Calculated properties

a-Al$_{2}$O$_{3}$ with an Al$_{3}$Y metal gate was studied in r2SCAN (remark: a learned potential made the glass), where its vacuum WF of the gate electrode with the dielectric removed equals 3.31 eV and its work of separation with slabs frozen at the interface geometry equals 1.89 J m-2.